DFT results

Formula, Symmetry, Case, Functional, Remark, Result
BiInO3, Pna21, -, r2SCANh, -, E_form -1.51 eV atom⁻¹
Ga₂Al₂AsSb₃, "Cm, No. 8", "neutral gallium antisite on the antimony site (Ga_Sb) (site 6 of 6), 48-site supercell, all Δμ = 0 relative to the elemental phases", LDA, doubtful: it includes the strain energy of another functional's geometry, E_form 1.96 eV
Nd₂Cu₂O₅, "Pbam, No. 55", 300 K, r²SCAN, -, phonon thermal conductivity along the a axis 2.3 W m-1 K-1; lattice contribution to the b-axis thermal conductivity 2.1 W m-1 K-1; c-axis lattice thermal conductivity 3.6 W m-1 K-1
AgBiSnTe₃, "P2₁/m, No. 11", -, r2SCAN+rVV10, -, E_form -0.17 eV atom⁻¹